Simulation summary

Compound  Symmetry  System  Functional  Mean specific surface energy [J/m^2]  Tensile surface stress averaged over both faces and all in-plane directions [N/m]
CoSi3P3  P21  (100) surface, ending in Si over 2 P, Si and Si and, on the other side, ending in P over 2 Si  r2SCAN meta-GGA  1.40  0.2
velikite (Cu2HgSnS4)  -  (110) slab, top layer HgSnS2, then S and, on the other side, top layer Cu2S2, then HgSnS2  r2SCAN meta-GGA  0.45  0.5
YRhIr (101) surface  Imma  top layer Ir, then Y and, on the other side, top layer Y, then Rh2Ir  r2SCAN meta-GGA  2.16  3.3
SrTa2V2O11 (001) surface  Cm  top layer half a plane of SrO2, then V and 2 O and, on the other side, top layer half a plane of SrO2, then V  r2SCAN meta-GGA  0.56  0.2